Computed values

Compound, Space group, Functional, Remark, Magnetic moment per formula unit [μB]
GdAsP4, P21/m, r2SCAN, -, 0.00
scandium germanide Sc5Ge3, P63/mcm, r2SCAN, -, 0.00
strontium nickel niobium oxide Sr2NiNbO6, R-3, r2SCAN, the magnetic order is undecided, 0.00
potassium cadmium telluride K2Cd3Te4, Pnma, r²SCAN+rVV10, -, 0.00
CeLaSiI, P3m1, r2SCAN, the magnetic order is undecided, 0.00
Ru5Co3 intermetallic, Im-3m, PBEsol, doubtful; another spin order may be lower, 3.28
rubidium aluminate, Fd-3m, r²SCAN+rVV10, -, 0.00
MnPtS2, P-3m1, PBE, not the ground state, 0.00
lanthanum copper tungsten oxide LaCuW2O8, P-1, r2SCAN, -, 0.00
Sr8Ni4O15, C2/m, r2SCAN, the magnetic order is undecided, 2.53
sodium manganese chloride Na2Mn3Cl8, C2/m, r2SCAN, -, 0.00
barium manganese vanadium oxide BaMnV2O8, C2/m, r²SCAN+U, the magnetic order is undecided, 3.0
Sc2BiCoO6, Cc, PBE+U, -, 0.00
SbSF, P21, r²SCAN+D4, -, 0.00
samarium silver germanide SmAg2Ge2, I4/mmm, r²SCAN-L, other calculations of this phase find no net moment, 5.65
SrPdO3, Pnma, r²SCAN+rVV10, -, 0.00
manganese cobalt germanide MnCo3Ge2, P-3m1, r2SCAN, -, 6.19
TiCuAuIn, I-4m2, HSE06, the magnetic order is undecided, 0.00
palladium tin fluoride PdSnF8, Imm2, r2SCAN, -, 0.00
Ca2Sb2O7, Fd-3m, r2SCAN, -, 0.00
Y2GeS4, Fd-3m, r2SCAN, -, 0.00
Sc2Se2S, C2/m, r²SCAN+rVV10, -, 0.00
sodium holmium oxide NaHoO2, R-3m, optB86b-vdW, 4f moments left out, 0.00
CrZrCN, P4/mmm, LDA, not the ground state, 2.30
lithium manganese chromium fluoride LiMnCrF6, P-31c, r²SCAN+U, -, 2.00
zircon-type ZrSiO4, -, PBEsol, -, 0.00
molybdenum cobalt phosphide Mo3CoP4, Pmn21, r²SCAN+rVV10, -, 0.00
Li2ZnGeTe4, I-42m, r²SCAN+rVV10, -, 0.00
Cs3Rb2CuSb2, R-3m, r²SCAN+rVV10, -, 0.00
AlSbTe, Cc, r²SCANh, -, 0.00
nickel rhenium oxide NiReO4, P21/c, r²SCAN+U, the magnetic order is undecided, 1.39
Gd2Re2Ni15 intermetallic, R-3m, r2SCAN, -, 8.28